{"formula": "Al2Au2AgSc", "sg": "P-3m1, no. 164", "xc": "r2SCAN meta-GGA", "unscreened Drude plasma frequency ħω_p [eV]": 5.52, "smallest principal value of unscreened ħω_p [eV]": 5.42, "lowest plasmon energy [eV]": 12.41, "negative of the ratio of the real to the imaginary part of the permittivity at 633 nm": 0.37, "percentage of solar radiation absorbed by an opaque slab [%]": 35, "visible transmittance T_vis at a film thickness of 10 nm [%]": 30}